Computed values

* trigonal LiNaTeCl$_6$ (No. 163): r²SCAN+rVV10 nearest neighbours (Li–Cl) 2.54 Å, nearest neighbours (Te–Cl) 2.55 Å, nearest neighbours (Na–Cl) 2.79 Å
* cubic Fe$_2$Ca$_3$Si$_3$O$_{12}$ (No. 230): r²SCAN+U spin moment of Fe 4.07 μB
* hexagonal Ir$_2$ZrK$_3$O$_9$ (No. 194): r2SCAN net magnetic moment 0.00 μB per atom
* monoclinic HgSr$_2$Br$_6$ (No. 14): r²SCAN+rVV10 field gradient Vzz (Sr) -2.93 ×10²¹ V/m², field gradient's asymmetry (Sr) 0.23, quadrupole coupling size (Sr) 21.6 MHz, highest NQR line (Sr) 3.58 MHz
* AgCu2TaS4 (P-42m), electrons: HSE06+SOC highest power factor over relaxation time (300 K) 12 ×10¹⁰ W/(m K² s), highest power factor over relaxation time (600 K) 25 ×10¹⁰ W/(m K² s), highest power factor over relaxation time (900 K) 33 ×10¹⁰ W/(m K² s)
* tetragonal ordered Hf$_{2.5}$Ti$_{0.5}$Rh$_2$ (No. 123): r2SCAN elastic constant (C11) 227 GPa, elastic constant (C12) 157 GPa, elastic constant (C13) 118 GPa, elastic constant (C33) 256 GPa, elastic constant (C44) 54.7 GPa, elastic constant (C66) 62.6 GPa
* orthorhombic GaIrRuCa$_2$Si (No. 25): PET-MAD-S 1.6 (machine-learned potential) bulk modulus 28 GPa
* orthorhombic WTaHf (No. 74): r2SCAN shear modulus 65.1 GPa, Young's modulus 176 GPa, Poisson ratio 0.35, density 15.9 g/cm³, hydrostatic bulk modulus 195 GPa, universal anisotropy index 0.13
* rocksalt YN, N vacancy defect (Vac$_\text{N}$): DD-RSH-CAM transition level above valence band (+3/+2) 0.20 eV, transition level below conduction band (+3/+2) 0.89 eV
* triclinic VZnSiO$_5$ (No. 2): r²SCAN+U isochoric specific heat at 298 K 0.614 J/(g K)
* orthorhombic PdLaGe$_2$ (No. 71): r2SCAN plasma frequency 3.39 eV, rms Fermi velocity 5.01 ×10⁵ m/s, resistivity times mean free path 23.0 ×10⁻¹⁶ Ω m², lowest plasma frequency 2.42 eV, highest plasma frequency 3.93 eV, resistivity times mean free path along best axis 17.7 ×10⁻¹⁶ Ω m²
* tetragonal Zn$_9$Cu$_4$Sr (No. 140): r2SCAN wavelength (dip in reflectance) 390 nm, reflectance (dip in reflectance) 55 %
* Li2TaNbO6 (R3), Ti on Ta's site, in the growth that favours it most: r²SCAN with HSE06 band edges formation energy with Fermi level at valence band top (charge +3) -1.72 eV, formation energy with Fermi level at valence band top (charge 0) 1.94 eV, formation energy with Fermi level at valence band top (charge -1) 2.96 eV
* orthorhombic Y$_2$O$_5$C (No. 63), temperature: 300 K: r2SCAN frequency below which heat is carried (50%) 73 cm-1, frequency below which heat is carried (90%) 196 cm-1
* RbURuO6 (Imma): r2SCAN energy above hull 25 meV/atom, cohesive energy 5.53 eV/atom, density 5.82 g/cm³, formation energy with spin-orbit coupling -2.279 eV/atom
* orthorhombic Ga$_{12}$RuFe$_3$ (No. 38): PBEsol shear modulus (Hill average) 71.71 GPa, Young's modulus (Hill average) 179.1 GPa, highest zone-centre vibration of the computed cell 348.0 cm⁻¹, energy of mixing from FeGa3 and RuGa3 in the P42/mnm structure 4.027 meV/atom, Poisson's ratio (Hill average) 0.249, longitudinal speed of sound in a polycrystal 5.450 km/s
* cubic AgRhLa$_4$ (No. 216): r2SCAN (remark: elastically unstable) density 7.18 g/cm³
* hexagonal GaTe, valence-band holes: HSE06+SOC Seebeck coefficient at 600 K (doping 1e+18 per cm³) 450 μV/K, Seebeck coefficient at 600 K (doping 1e+19 per cm³) 258 μV/K, Seebeck coefficient at 600 K (doping 1e+20 per cm³) 99 μV/K
* orthorhombic Zn$_3$PdSr$_2$ (No. 25): r2SCAN colour CIELAB (L*) 84, colour CIELAB (a*) -3, colour CIELAB (b*) 1, colour CIELAB (C*) 3
* orthorhombic Hf (No. 63): r2SCAN resistivity times mean free path along worst axis 16.6 ×10⁻¹⁶ Ω m²
* orthorhombic Au$_5$CuY$_6$ (No. 65): r2SCAN plasma frequency 4.58 eV, rms Fermi velocity 5.92 ×10⁵ m/s, resistivity times mean free path 14.8 ×10⁻¹⁶ Ω m², lowest plasma frequency 4.51 eV, highest plasma frequency 4.63 eV, resistivity times mean free path along best axis 14.5 ×10⁻¹⁶ Ω m²
* monoclinic ZnNaKSe$_2$ (No. 15), (001) surface plane, 10.8 Å thick: r2SCAN surface electron affinity 2.28 eV
* CoRuP (P4/nmm): r2SCAN mean Bader charge (Co) 0.19 e, mean Bader charge (Ru) 0.19 e, mean Bader charge (P) -0.38 e
* triclinic Ga$_2$O$_5$P (No. 2): HSE06 calculated least direct gap 5.38 eV, calculated band gap with spin-orbit coupling 5.21 eV
* Na7Cd (Fm-3m): r²SCAN with the coupling to phonons Sommerfeld coefficient γ in r2SCAN, with any correction for spin-orbit coupling 13.19 mJ/(mol K²)
* a-Se$_{41}$As$_{30}$Ge$_{29}$: r²SCAN+rVV10 (remark: a learned potential made the glass; this method failed its lab check; its conductivities tend to be low) Allen-Feldman thermal conductivity at 300 K 0.171 W/(m K), thermal diffusivity at 300 K 0.120 mm²/s
* Fe$_{55}$B$_{25}$Co$_{20}$ amorphous alloy: r2SCAN (remark: a learned potential made the glass) density 7.491 g/cm³, mean coordination 12.17, mean bond length 2.435 Å, formation energy -0.009 eV/atom
* α-Mo$_3$Bi$_2$O$_{12}$, Mo antisite on the Bi site (Mo$_\text{Bi}$), Wyckoff 4e, fractional coordinates (0.09, 0.13, 0.42), defect formation energy minimized over allowed chemical potentials: r²SCAN with HSE06 band edges (remark: further charges may be stable) formation energy with Fermi level in mid gap 1.78 eV
* rhombohedral ordered Mg$_{0.4}$Cd$_{0.6}$S$_{0.6}$Se$_{0.4}$ (No. 160), -3% biaxial strain parallel to (0001): PET-MAD-S 1.6+D3(BJ) (machine-learned potential) lowest optical phonon at the zone centre (negative if imaginary) 22.88 cm⁻¹
* trigonal TcNaKBr$_6$ (No. 163): r²SCAN+rVV10 energy above hull 44 meV/atom, cohesive energy 3.10 eV/atom, density 3.65 g/cm³
* hexagonal Ga$_3$La$_{10}$Ge$_3$ (No. 189): r2SCAN nearest neighbours (La–Ge) 3.09 Å, nearest neighbours (La–Ga) 3.16 Å
* tetragonal Au$_2$FeSc$_3$ (No. 123): r²SCAN+SOC orbital moments (spins along c, Fe) 0.054 μB